Calculated properties

- orthorhombic Ta3O7F (Cmmm): hybrid DFT (HSE06) calculated E_g (direct) 3.52 eV, calculated band gap with SOC 3.49 eV, calculated smallest same-k valence-to-conduction gap with SOC 3.51 eV
- tetragonal VMnRuGa (P4mm): DFT (r2SCAN) magnetic moment per atom 0.52 μ_B/atom
- monoclinic TiGeO4 (P21/c): DFT (r2SCAN) (remark: without LO-TO splitting) highest-frequency Γ mode without LO–TO splitting 822 1/cm
- hexagonal AlN (10-10) covered by wurtzite-stannite Cu2MgSiSe4 (110): r2SCAN+rVV10 ideal work of separation (W_sep) 1.02 J/m2, shortest interatomic distance across the interface 1.97 Å, interface dipole (ID) 0.92 eV
- Na3PSe4 (Pmn21), on the lattice of Ag3PSe4: PET-MAD-S 1.6 (machine-learned potential) lowest optical phonon frequency at Γ (imaginary shown as negative) 26.75 1/cm
- FeGeF6 (P-1): r2SCAN+U Néel temperature 2.2 K, mean-field ordering temperature 4.1 K, paramagnetic Curie temperature θ_p -6.1 K, magnon energy bandwidth 0.69 meV, highest magnon speed 0.42 km/s
- monoclinic Sr5S4Se(100) slab (C2/m), 12.3 Å film: hybrid DFT (HSE06) surface electron affinity χ 2.39 eV
- MgZnC (P4/mmm), 4 + 4 superlattice: hybrid DFT (HSE06) onset of the high-absorption region (α ≥ 10/μm) 2.781 eV, reflectance (589 nm) 26.94 %, index of refraction at 589 nm 3.144, extinction coefficient at 589 nm 0.200, index of refraction at 193 nm 2.404, extinction coefficient at 193 nm 2.255
- rhombohedral In2Al3N3P2 (R3m): hybrid DFT (HSE06) near-Fermi-level density of states (DOS, window half-width ≈ 0.2 eV) 0.054 states/eV per atom
- tetragonal PZT 50/50 (Pb2ZrTiO6) (I4mm), (211) slab: DFT (r2SCAN) (remark: perhaps lowered by a distortion) surface energy per unit area 0.96 J/m2
- YIrO5 (C2/c): DFT (r2SCAN) position of the reflectivity dip 440 nm, reflectance at the local minimum of the reflection spectrum 21 %
- tetragonal LaRuBN (P4/nmm): DFT (r2SCAN) real part ε_1 of the complex permittivity for 633 nm light 0.81, absorptive part ε_2 of the complex permittivity for 633 nm light 12
- 51.9SnO2–23.5Ga2O3–24.7ZnO glass (mol%): r2SCAN+rVV10 (remark: a learned potential made the glass) average Born effective charge of Ga 3.00 e, average Born effective charge of O -2.04 e, average Born effective charge of Sn 4.03 e, average Born effective charge of Zn 2.21 e
- trigonal HfTaC (P3m1): DFT (r2SCAN) total spin moment (SOC included) 0.33 μB per formula unit
- orthorhombic MgCoGa4(211) slab (Pmma), no spin: r2SCAN+rVV10 work function Φ 4.33 eV
- rhombohedral K3La3PuO8 (R-3m): DFT (r2SCAN) effective mass of holes in the a–b plane 5.2 m_e